NiCoMnF₆ (P4₂nm) | r2SCAN+U | hull distance: 3 meV atom⁻¹ | crystal density: 4.42 g/cm³
CsBaCrCl6 (P312) | r2SCAN+U+rVV10 | hull distance: 126 meV atom⁻¹ | crystal density: 2.80 g/cm³
GdCuS₂ (P2₁/c) | r²SCAN | hull distance: 0.0 meV atom⁻¹ | E_coh: 5.05 eV/atom | crystal density: 6.24 g/cm³
GaAl₂N₃ (Cm) | r²SCAN | hull distance: 6 meV atom⁻¹ | E_coh: 5.36 eV/atom | crystal density: 4.27 g/cm³
SrAg(SeO3)2 (C2/c) | r²SCAN | hull distance: 58 meV atom⁻¹ | E_coh: 3.98 eV/atom | crystal density: 4.55 g/cm³
C₁₃H₁₇NOS (P1̄) | r2SCAN+rVV10 | hull distance: 155 meV atom⁻¹ | E_coh: 4.68 eV/atom | crystal density: 1.33 g/cm³
C₁₆H₃₈Cl₂CuN₆O₈ (P1̄) | r2SCAN+rVV10 | hull distance: 391 meV atom⁻¹ | E_coh: 3.99 eV/atom | crystal density: 1.64 g/cm³
Cs₃NbF₇ (Cm) | r²SCAN | hull distance: 27 meV atom⁻¹ | E_coh: 4.50 eV/atom | crystal density: 4.21 g/cm³
Ni(IO3)2 (P21) | r²SCAN | hull distance: 0.0 meV atom⁻¹ | E_coh: 3.22 eV/atom | crystal density: 5.19 g/cm³ | formation energy per atom including spin-orbit coupling: -0.512 eV/atom; vs expt.: Ni(IO3)2 (phase not stated): density = 5.07 g/cm³ (298 K), formation enthalpy = -116.9 kcal/mol (298 K)
Ag₂Hf₃OF₁₂ (R3̄m) | r²SCAN | hull distance: 0.0 meV atom⁻¹ | E_coh: 5.56 eV/atom | crystal density: 7.33 g/cm³ | formation energy per atom including spin-orbit coupling: -3.434 eV/atom
C₁₈H₁₆MnN₅O₄ (P1̄) | r2SCAN+rVV10 | hull distance: 254 meV atom⁻¹ | E_coh: 5.07 eV/atom | crystal density: 1.71 g/cm³
Li₆Gd(BO₃)₃ (lithium gadolinium borate) (P2₁/c) | r²SCAN | hull distance: 6 meV atom⁻¹ | E_coh: 5.69 eV/atom | crystal density: 3.28 g/cm³
C23H14O3 (P-1) | r2SCAN+rVV10 | hull distance: 235 meV atom⁻¹ | E_coh: 5.53 eV/atom | crystal density: 1.42 g/cm³
CaMnAmTiO6 (Pc) | r2SCAN+U | hull distance: 32 meV atom⁻¹ | crystal density: 6.95 g/cm³ | formation energy per atom including spin-orbit coupling: -3.072 eV/atom
Y2Se3 (C2/m) | r2SCAN+rVV10 | hull distance: 0.0 meV atom⁻¹ | E_coh: 5.55 eV/atom | crystal density: 4.84 g/cm³; vs expt.: Y2Se3 (Fddd): density = 5.13 g/cm³
C₂₆H₃₀N₁₂O₈ (P1̄) | r2SCAN+rVV10 | hull distance: 191 meV atom⁻¹ | E_coh: 4.89 eV/atom | crystal density: 1.57 g/cm³